Calculated properties

Formula, Symmetry, Functional, Result
CdRu2O6, No. 162, r²SCAN, volume 12.1 Å³ per atom
NaFeI4, No. 82, r²SCAN+U+rVV10, largest spin moment within a sphere 3.84 μB